Calculated properties

With r²SCAN with HSE06 band edges, we obtain for Ti on Sc's site in CaSc2TiO6 (R3) (site 3a at 0 0 0.22) (remark: further charges may be stable) a zero phonon line (hole capture at charge 0) of 4.21 eV, a relaxation energy (hole capture at charge 0) of 0.69 eV, a mean phonon energy (hole capture at charge 0) of 76 meV, a lower bound on the Huang Rhys factor (hole capture at charge 0) of 9.1, a classical barrier to nonradiative capture (hole capture at charge 0) of 4.52 eV and an emission peak if radiative (hole capture at charge 0) of 3.52 eV.

With r²SCAN with HSE06 band edges, we obtain for a Sn vacancy defect in rutile tin dioxide a zero phonon line (electron capture at charge +1) of 1.50 eV, a relaxation energy (electron capture at charge +1) of 0.54 eV, a mean phonon energy (electron capture at charge +1) of 63 meV, a lower bound on the Huang Rhys factor (electron capture at charge +1) of 8.6, a classical barrier to nonradiative capture (electron capture at charge +1) of 0.42 eV and an emission peak if radiative (electron capture at charge +1) of 0.96 eV.

Calculations on Si on Zn's site in chalcopyrite ZnSiP2 (I-42d) with r²SCAN with HSE06 band edges yield a zero phonon line (hole capture at charge +1) of 1.30 eV, a relaxation energy (hole capture at charge +1) of 0.28 eV, a mean phonon energy (hole capture at charge +1) of 41 meV, a lower bound on the Huang Rhys factor (hole capture at charge +1) of 6.9, a classical barrier to nonradiative capture (hole capture at charge +1) of 0.92 eV and an emission peak if radiative (hole capture at charge +1) of 1.02 eV.

With r²SCAN+rVV10 with HSE06 band edges, we obtain for P substituting for Se in Na3SiSe4 (P2_1/c) (site 4e at 0.48 0.15 0.22) a zero phonon line (hole capture at charge -1) of 1.52 eV, a relaxation energy (hole capture at charge -1) of 0.52 eV, a mean phonon energy (hole capture at charge -1) of 33 meV, a lower bound on the Huang Rhys factor (hole capture at charge -1) of 15.7, a classical barrier to nonradiative capture (hole capture at charge -1) of 0.47 eV and an emission peak if radiative (hole capture at charge -1) of 0.99 eV.

Calculations on Cd vacancy in CsRb2CdH5 (I4/mcm) with r²SCAN with HSE06 band edges yield a zero phonon line (electron capture at charge +2) of 2.05 eV, a relaxation energy (electron capture at charge +2) of 0.85 eV, a mean phonon energy (electron capture at charge +2) of 135 meV, a classical barrier to nonradiative capture (electron capture at charge +2) of 0.42 eV, an emission peak if radiative (electron capture at charge +2) of 1.20 eV and an emission width at 300 K (electron capture at charge +2) of 0.80 eV.

With r²SCAN with HSE06 band edges, we obtain for Sn substituting for Bi in Bi2O2(SO4) (C2/c) a zero phonon line (electron capture at charge 0) of 2.18 eV, a relaxation energy (electron capture at charge 0) of 1.26 eV, a mean phonon energy (electron capture at charge 0) of 52 meV, a lower bound on the Huang Rhys factor (electron capture at charge 0) of 24.3, a classical barrier to nonradiative capture (electron capture at charge 0) of 0.17 eV and an emission peak if radiative (electron capture at charge 0) of 0.92 eV.

Calculations on a Bi-on-vanadium antisite in tetragonal scheelite bismuth vanadate (I4_1/a) with r²SCAN with HSE06 band edges (remark: further charges may be stable) yield a zero phonon line (hole capture at charge -1) of 1.67 eV, a relaxation energy (hole capture at charge -1) of 0.73 eV, a mean phonon energy (hole capture at charge -1) of 67 meV, a lower bound on the Huang Rhys factor (hole capture at charge -1) of 11.0 and an emission peak if radiative (hole capture at charge -1) of 0.94 eV.

Calculations on Al substituting for Ge in TiGeO4 (P2_1/c) with r²SCAN with HSE06 band edges yield a zero phonon line (electron capture at charge 0) of 2.93 eV, a relaxation energy (electron capture at charge 0) of 1.07 eV, a mean phonon energy (electron capture at charge 0) of 60 meV, a lower bound on the Huang Rhys factor (electron capture at charge 0) of 17.8, a classical barrier to nonradiative capture (electron capture at charge 0) of 0.81 eV and an emission peak if radiative (electron capture at charge 0) of 1.86 eV.

Calculations on a N vacancy defect in SrSi6N8 (Imm2) (site 4c at 0.21 0 0.56) with r²SCAN with HSE06 band edges (remark: further charges may be stable) yield a zero phonon line (hole capture at charge 0) of 3.42 eV, a relaxation energy (hole capture at charge 0) of 0.77 eV, a mean phonon energy (hole capture at charge 0) of 82 meV, a lower bound on the Huang Rhys factor (hole capture at charge 0) of 9.5, a classical barrier to nonradiative capture (hole capture at charge 0) of 2.28 eV and an emission peak if radiative (hole capture at charge 0) of 2.65 eV.

Calculations on an O vacancy defect in orthorhombic strontium hafnate (Pnma) (site 4c at 0.48 0.25 0.57) with DD-RSH-CAM (remark: further charges may be stable) yield a zero phonon line (hole capture at charge +1) of 4.41 eV, a relaxation energy (hole capture at charge +1) of 1.09 eV, a mean phonon energy (hole capture at charge +1) of 54 meV, a lower bound on the Huang Rhys factor (hole capture at charge +1) of 20.1, a classical barrier to nonradiative capture (hole capture at charge +1) of 2.51 eV and an emission peak if radiative (hole capture at charge +1) of 3.32 eV.

Calculations on a Te-on-In antisite in InAlTe3 (Cc) with r²SCAN+rVV10 with HSE06 band edges (remark: further charges may be stable) yield a zero phonon line (electron capture at charge 0) of 0.98 eV, a relaxation energy (electron capture at charge 0) of 0.35 eV, a mean phonon energy (electron capture at charge 0) of 18 meV, a lower bound on the Huang Rhys factor (electron capture at charge 0) of 19.5, a classical barrier to nonradiative capture (electron capture at charge 0) of 0.28 eV and an emission peak if radiative (electron capture at charge 0) of 0.63 eV.

Calculations on O substituting for P in chalcopyrite cadmium germanium phosphide with r²SCAN with HSE06 band edges yield a zero phonon line (electron capture at charge +1) of 0.86 eV, a relaxation energy (electron capture at charge +1) of 0.66 eV, a mean phonon energy (electron capture at charge +1) of 11 meV, a lower bound on the Huang Rhys factor (electron capture at charge +1) of 58.0 and a classical barrier to nonradiative capture (electron capture at charge +1) of 0.01 eV.

With r²SCAN+rVV10 with HSE06 band edges, we obtain for a Sb-on-S antisite in stibnite (antimony trisulfide) (site 4c at 0.38 0.25 0.56) a zero phonon line (electron capture at charge 0) of 0.99 eV, a relaxation energy (electron capture at charge 0) of 0.39 eV, a mean phonon energy (electron capture at charge 0) of 21 meV, a lower bound on the Huang Rhys factor (electron capture at charge 0) of 18.6, a classical barrier to nonradiative capture (electron capture at charge 0) of 0.23 eV and an emission peak if radiative (electron capture at charge 0) of 0.60 eV.

With r²SCAN with HSE06 band edges, we obtain for N substituting for O in CaPt3O6 (Cmmm) (site 8p at 0.21 0.37 0) (remark: further charges may be stable) a zero phonon line (hole capture at charge -1) of 0.60 eV, a relaxation energy (hole capture at charge -1) of 0.38 eV, a mean phonon energy (hole capture at charge -1) of 59 meV, a lower bound on the Huang Rhys factor (hole capture at charge -1) of 6.5 and a classical barrier to nonradiative capture (hole capture at charge -1) of 0.03 eV.

Calculations on a Mg vacancy defect in SrMg2N2 (P-3m1) with r²SCAN with HSE06 band edges yield a zero phonon line (electron capture at charge -1) of 1.96 eV, a relaxation energy (electron capture at charge -1) of 0.56 eV, a mean phonon energy (electron capture at charge -1) of 47 meV, a lower bound on the Huang Rhys factor (electron capture at charge -1) of 11.8, a classical barrier to nonradiative capture (electron capture at charge -1) of 0.88 eV and an emission peak if radiative (electron capture at charge -1) of 1.40 eV.

With r²SCAN with HSE06 band edges, we obtain for Li substituting for Cd in Na3Cd2AsO6 (C2/m) (remark: further charges may be stable) a zero phonon line (electron capture at charge 0) of 1.82 eV, a relaxation energy (electron capture at charge 0) of 1.03 eV, a mean phonon energy (electron capture at charge 0) of 55 meV, a lower bound on the Huang Rhys factor (electron capture at charge 0) of 18.7, a classical barrier to nonradiative capture (electron capture at charge 0) of 0.15 eV and an emission peak if radiative (electron capture at charge 0) of 0.79 eV.

Calculations on O vacancy in Y3ScO6 (Cmc21) (site 8b at 0.16 0.01 0.27) with r²SCAN with HSE06 band edges yield a zero phonon line (hole capture at charge +1) of 3.46 eV and a mean phonon energy (hole capture at charge +1) of 46 meV.

With r²SCAN with HSE06 band edges, we obtain for K substituting for Ba in barium antimonate (P-31m) (remark: further charges may be stable) a zero phonon line (electron capture at charge 0) of 3.55 eV, a relaxation energy (electron capture at charge 0) of 1.23 eV, a mean phonon energy (electron capture at charge 0) of 55 meV, a lower bound on the Huang Rhys factor (electron capture at charge 0) of 22.3, a classical barrier to nonradiative capture (electron capture at charge 0) of 1.09 eV and an emission peak if radiative (electron capture at charge 0) of 2.32 eV.

With HSE06, we obtain for Er substituting for Li in lithium orthoniobate (I-43m) a zero phonon line (hole capture at charge +1) of 4.21 eV, a relaxation energy (hole capture at charge +1) of 1.17 eV, a mean phonon energy (hole capture at charge +1) of 75 meV, a lower bound on the Huang Rhys factor (hole capture at charge +1) of 15.5, a classical barrier to nonradiative capture (hole capture at charge +1) of 1.97 eV and an emission peak if radiative (hole capture at charge +1) of 3.04 eV.

Calculations on N substituting for S in SrY2S4 (Cmcm) (site 8f at 0 0.27 0.61) with r²SCAN+rVV10 with HSE06 band edges (remark: further charges may be stable) yield a zero phonon line (electron capture at charge 0) of 1.65 eV, a relaxation energy (electron capture at charge 0) of 0.61 eV, a mean phonon energy (electron capture at charge 0) of 31 meV, a lower bound on the Huang Rhys factor (electron capture at charge 0) of 20.1, a classical barrier to nonradiative capture (electron capture at charge 0) of 0.44 eV and an emission peak if radiative (electron capture at charge 0) of 1.04 eV.

With r²SCAN with HSE06 band edges, we obtain for Al on Sn's site in Sn7GeO16 (Immm) (site 2a at 0 0 0) (remark: further charges may be stable) a zero phonon line (electron capture at charge 0) of 1.87 eV, a relaxation energy (electron capture at charge 0) of 0.96 eV, a mean phonon energy (electron capture at charge 0) of 62 meV, a lower bound on the Huang Rhys factor (electron capture at charge 0) of 15.5, a classical barrier to nonradiative capture (electron capture at charge 0) of 0.21 eV and an emission peak if radiative (electron capture at charge 0) of 0.91 eV.

Calculations on Cu substituting for Mg in magnesium oxide (Fm-3m) with r²SCAN with HSE06 band edges yield a zero phonon line (hole capture at charge -1) of 3.87 eV, a relaxation energy (hole capture at charge -1) of 1.24 eV, a mean phonon energy (hole capture at charge -1) of 69 meV, a lower bound on the Huang Rhys factor (hole capture at charge -1) of 18.2, a classical barrier to nonradiative capture (hole capture at charge -1) of 1.38 eV and an emission peak if radiative (hole capture at charge -1) of 2.62 eV.

With r²SCAN with HSE06 band edges, we obtain for Fe substituting for Zn in strontium zinc tungstate (P2_1/c) (remark: further charges may be stable; The perfect crystal gains by a distortion that a defect or a carrier set off in another calculation, so it is probably unstable at 0 K, and these numbers are for the undistorted form) a zero phonon line (hole capture at charge 0) of 3.12 eV, a relaxation energy (hole capture at charge 0) of 0.70 eV, a mean phonon energy (hole capture at charge 0) of 84 meV, a lower bound on the Huang Rhys factor (hole capture at charge 0) of 8.4, a classical barrier to nonradiative capture (hole capture at charge 0) of 2.07 eV and an emission peak if radiative (hole capture at charge 0) of 2.41 eV.

Calculations on an Al vacancy defect in ordered In0.5Al0.5As (R3m) with r²SCAN+rVV10 with HSE06 band edges (remark: further charges may be stable) yield a zero phonon line (hole capture at charge -1) of 0.75 eV, a relaxation energy (hole capture at charge -1) of 0.18 eV, a mean phonon energy (hole capture at charge -1) of 18 meV, a lower bound on the Huang Rhys factor (hole capture at charge -1) of 10.0, a classical barrier to nonradiative capture (hole capture at charge -1) of 0.47 eV and an emission peak if radiative (hole capture at charge -1) of 0.57 eV.

Calculations on N substituting for O in Sr3ZnPtO6 (R-3c) with r²SCAN with HSE06 band edges yield a zero phonon line (electron capture at charge 0) of 2.54 eV, a relaxation energy (electron capture at charge 0) of 0.75 eV, a mean phonon energy (electron capture at charge 0) of 54 meV, a lower bound on the Huang Rhys factor (electron capture at charge 0) of 13.8 and an emission peak if radiative (electron capture at charge 0) of 1.79 eV.

Calculations on N on O's site in BaGeO3 (P212121) (site 4a at 0.21 0.29 0.95) with r²SCAN with HSE06 band edges (remark: further charges may be stable) yield a zero phonon line (electron capture at charge 0) of 3.17 eV, a relaxation energy (electron capture at charge 0) of 1.21 eV, a mean phonon energy (electron capture at charge 0) of 56 meV, a lower bound on the Huang Rhys factor (electron capture at charge 0) of 21.4 and an emission peak if radiative (electron capture at charge 0) of 1.96 eV.

With r²SCAN with HSE06 band edges, we obtain for N on O's site in clinopyroxene MgGeO3 (C2/c) (site 8f at 0.14 0.43 0.6) a zero phonon line (electron capture at charge 0) of 2.36 eV, a relaxation energy (electron capture at charge 0) of 1.17 eV, a mean phonon energy (electron capture at charge 0) of 66 meV, a lower bound on the Huang Rhys factor (electron capture at charge 0) of 17.8, a classical barrier to nonradiative capture (electron capture at charge 0) of 0.30 eV and an emission peak if radiative (electron capture at charge 0) of 1.19 eV.

With r²SCAN with HSE06 band edges, we obtain for a F vacancy defect in BaWTeO5F2 (P2_1/c) (site 4e at 0.42 0.03 0.6) (remark: further charges may be stable) a zero phonon line (hole capture at charge 0) of 3.35 eV, a relaxation energy (hole capture at charge 0) of 1.03 eV, a mean phonon energy (hole capture at charge 0) of 75 meV, a classical barrier to nonradiative capture (hole capture at charge 0) of 1.31 eV, an emission peak if radiative (hole capture at charge 0) of 2.32 eV and an emission width at 300 K (hole capture at charge 0) of 0.69 eV.

With HSE06, we obtain for Mg on Al's site in GaAl7N8 (Cm) (site 2a at 0.09 0 0.67) (remark: further charges may be stable) a zero phonon line (electron capture at charge 0) of 4.55 eV, a relaxation energy (electron capture at charge 0) of 0.68 eV, a mean phonon energy (electron capture at charge 0) of 72 meV, a lower bound on the Huang Rhys factor (electron capture at charge 0) of 9.4, a classical barrier to nonradiative capture (electron capture at charge 0) of 5.50 eV and an emission peak if radiative (electron capture at charge 0) of 3.87 eV.

With r²SCAN with HSE06 band edges, we obtain for a Sc vacancy defect in scandium(III) sulfide (C2/m) (site 2d at 0 0.5 0.5) a zero phonon line (electron capture at charge +1) of 0.99 eV, a relaxation energy (electron capture at charge +1) of 0.86 eV, a mean phonon energy (electron capture at charge +1) of 20 meV, a lower bound on the Huang Rhys factor (electron capture at charge +1) of 43.2 and a classical barrier to nonradiative capture (electron capture at charge +1) of 0.01 eV.

With r²SCAN+rVV10 with HSE06 band edges, we obtain for Ni substituting for Ge in K2GeAs2 (Ibam) a zero phonon line (hole capture at charge -1) of 0.97 eV, a relaxation energy (hole capture at charge -1) of 0.28 eV, a mean phonon energy (hole capture at charge -1) of 18 meV, a lower bound on the Huang Rhys factor (hole capture at charge -1) of 15.8, a classical barrier to nonradiative capture (hole capture at charge -1) of 0.43 eV and an emission peak if radiative (hole capture at charge -1) of 0.69 eV.

With r²SCAN+rVV10 with HSE06 band edges, we obtain for a Te-on-Pb antisite in altaite (lead telluride) (remark: further charges may be stable) a zero phonon line (hole capture at charge 0) of 0.59 eV, a relaxation energy (hole capture at charge 0) of 0.41 eV, a mean phonon energy (hole capture at charge 0) of 6 meV, a lower bound on the Huang Rhys factor (hole capture at charge 0) of 68.7 and a classical barrier to nonradiative capture (hole capture at charge 0) of 0.02 eV.